First-principles data

P₂O₃ (#4) by r2SCAN+rVV10 shifted to the HSE06 gap -> onset of direct absorption at 1 per μm 4.25 eV, theoretical onset above band gap 0.09 eV, onset of direct absorption at 10 per μm 4.57 eV, direct absorption at 589 nm 0.00 per μm, efficiency of an ideal solar cell 0.5 μm thick by direct absorption 0.0 %